formula & space group & system & method & remark & result & lab value \\
\hline
Pt2FeAl & Pmmm & - & r²SCAN & - & size of the spin moment per platinum atom with spin-orbit interaction included 0.18 μB; size of the spin moment per iron atom with spin-orbit interaction included 3.28 μB & - \\
AuAg & #164 & - & PBEsol & - & E$_{form}$ -0.02 eV per atom & Ag0.5Au0.5 (alloy, Fm-3m): formation enthalpy -0.95 kcal/mol (solid solution) \\
Ba$_{2}$NbN$_{3}$ & #64 & - & r²SCAN & - & E_above_hull 6 meV atom⁻¹; E$_{coh}$ per atom 5.40 eV per atom; calculated density 5.59 g/cm³ & - \\
Ca$_{3}$GeN$_{3}$ & #148 & holes & r2SCAN + SOC & The undoped crystal's own electrons and holes change the coefficient by 10 μV/K or more up to 10¹⁸ per cm³ at 600 K and up to 10¹⁹ at 900 K, and the second set's often at heavier doping and lower temperature too. Those values, of which some even have their sign reversed, hang on the gap, and on giving electrons and holes the same relaxation time. r2SCAN usually makes a gap too narrow. HSE06 gives these bands a gap of 1.26 eV & S at carrier concentration 1e+18 cm⁻³ and T = 300 K 635 μV K⁻¹; S at carrier concentration 1e+19 cm⁻³ and T = 300 K 438 μV K⁻¹; S at carrier concentration 1e+20 cm⁻³ and T = 300 K 245 μV K⁻¹; S at carrier concentration 1e+21 cm⁻³ and T = 300 K 85 μV K⁻¹ & - \\
TaPdAu & Imm2 & - & r²SCAN & - & E$_{form}$ -0.32 eV per atom & - \\
SrMo3O6(PO4)2 & P21/m & (100) surface, ending in Sr over O & r2SCAN+U & - & sphere-integrated magnetic moment of the topmost molybdenum atoms 0.41 μB & - \\
CsHgAlCl$_{6}$ & #149 & - & evGW@r2SCAN & - & calculated minimum direct band gap 6.179 eV & - \\
Sr$_{2}$Cu$_{2}$S$_{3}$ & #12 & electrons & r2SCAN + SOC & The undoped crystal's own electrons and holes change the coefficient by 10 μV/K or more up to 10¹⁸ per cm³ at 900 K, and the second set's often at heavier doping and lower temperature too. Those values hang on the gap, and on giving electrons and holes the same relaxation time. r2SCAN usually makes a gap too narrow. HSE06 gives these bands a gap of 1.84 eV & (S²σ/τ)_max at room temperature 7.0 ×10¹⁰ W/(m K² s); (S²σ/τ)_max at T = 600 K 19 ×10¹⁰ W/(m K² s); (S²σ/τ)_max at T = 900 K 30 ×10¹⁰ W/(m K² s) & - \\
CsCoF$_{3}$ & #12 & - & r2SCAN+U and HSE06 & - & optical dielectric constant 2.39; phonon contribution to the static permittivity 4.07; refractive index n 1.55; Δn 0.017; reflectance in the transparent region below the gap 0.046; electronic dipole polarizability 6.29 Å³ per formula unit & - \\
Ba2SrS3 & P-3m1 & - & GW (G₀W₀@PBE) & - & calculated minimum direct band gap 3.889 eV & - \\
Ba$_{3}$Ag$_{8}$ & #187 & - & r²SCAN & - & calculated density 6.88 g/cm³; formation energy ΔE$_{cp}$ relative to the most competing phases 23 meV atom⁻¹; E$_{coh}$ per atom 2.86 eV per atom; total DOS at the Fermi energy 0.43 per eV per atom & - \\
BaNiGe & Cmce & (001) surface, 11.6 Å film & optPBE-vdW & - & N(E) within ~0.2 eV of E$_{F}$ 0.960 states/eV per atom & - \\
Ti$_{4}$AuSbN$_{2}$ & #187 & - & r²SCAN & - & ρλ product along the least favorable axis 27.4 ×10⁻¹⁶ Ω m²; spin polarization of the current -4 % & - \\
Mg$_{4}$PtSn & #15 & - & r²SCAN & - & principal component of the electric field gradient at the tin site 9.73 ×10²¹ V/m²; (V$_{xx}$ − V$_{yy}$)/V$_{zz}$ at the Sn site 0.94 & - \\
Cs$_{6}$AlSb$_{3}$ & #11 & - & r2SCAN+rVV10 & - & single-crystal elastic constant C46 -0.8 GPa & - \\
Pd5CdAl4 & P4/mmm & - & r²SCAN & - & unscreened free-carrier plasma energy ħω_p 7.36 eV; minimum unscreened plasma energy over polarizations 6.87 eV; lowest plasmon excitation energy 16.53 eV; −ε′/ε″ (633 nm) 2.5; solar energy absorption of an opaque layer 26 %; daylight transmittance of a 10 nm film 63 % & - \\